Q: What does DFT (PBE) give for Er2NiAl6Si4 (R-3m)?
A: The unit-cell volume (hexagonal axes, Z = 3) is 731.2 Å³ and the volume per atom is 18.75 Å³.